First-principles data

| Compound | Space group | Case | Method | Remark | Result |
|---|---|---|---|---|---|
| BiAl2S4 | P4/nnc | Se on S's site, in the growth that favours it most | r2SCAN with HSE06 band edges | further charges may be stable | ΔHf (EF = E_VBM + Eg/2) 0.02 eV |
| orthorhombic Te₂SO₇(010) with a SiC(110) [F4̄3m] overlayer | - | - | r2SCAN+rVV10 with HSE06 band edges | - | Ev(SiC) - Ev(Te₂SO₇) 2.35 eV; Ec(SiC) - Ec(Te₂SO₇) -0.25 eV |
| Y4GeO8 | C2/m | - | DFT-PBEsol | without LO-TO splitting | highest optical phonon frequency at Γ 736 1/cm |
| Ba3ZnCdSb4 | Cm | - | DFT-PBEsol | - | mean atomic volume 32.9 A^3/atom |